Calculated properties

CaZnAl (space group P-62m) by PBEsol -> elastic constant C33 92.33 GPa, elastic constant C44 54.87 GPa, Poisson's ratio (Hill average) 0.217, longitudinal speed of sound in a polycrystal 5.407 km/s, transverse speed of sound in a polycrystal 3.251 km/s, elastic Debye temperature 390.3 K